[HSE06 hybrid DFT] trigonal SnP3O9 (space group P312): calculated least direct gap = 4.65 eV, calculated band gap with spin-orbit coupling = 4.65 eV, calculated least direct gap with spin-orbit coupling = 4.65 eV